hafnium tin oxide Hf₃SnO₈ in P2, at 300 kelvin; r2SCAN; median free path (heat carriers): 58 nm; median speed (heat carriers): 2.7 km/s; median lifetime (heat carriers): 19 ps